Simulation summary

crystal  space group  case  theory  result
La₃P₂S  P3̄m1  -  r²SCAN  ρ0λ along c 30.30 10⁻¹⁶ Ω m²
IrSi₃Ti₂  P4/mmm  -  r²SCAN  ρ0λ along c 18.48 10⁻¹⁶ Ω m²
rock-salt CTi  Fm3̄m  ε_[001] = -1.5%, uniaxial  r²SCAN  ρ0λ along c 24.47 10⁻¹⁶ Ω m²; ΔE vs. the undeformed cell 3.411 meV per atom; stress along the uniaxial loading direction (positive for tension) -7.579 GPa
Au₂CaMgSi  I4̄m2  using the CaMgAu₂Al cell parameters  r²SCAN  ρ0λ along c 12.91 10⁻¹⁶ Ω m²
MgRhZr  P4/nmm  -  r²SCAN  ρ0λ along c 25.17 10⁻¹⁶ Ω m²
hcp In  -  -  PBEsol  ρ0λ along c 6.244 10⁻¹⁶ Ω m²; E − E(I4/mmm) 12.62 meV per atom
InTiZr  P6₃/mmc  -  r²SCAN  ρ0λ along c 7.528 10⁻¹⁶ Ω m²
Sc3Pd2Mg  P4/mmm  -  PBEsol  ρ0λ along c 26.45 10⁻¹⁶ Ω m²
GaTi₃Zn₂  P3̄m1  using the Sc₃Zn₂Ga cell parameters  PBEsol  ρ0λ along c 16.35 10⁻¹⁶ Ω m²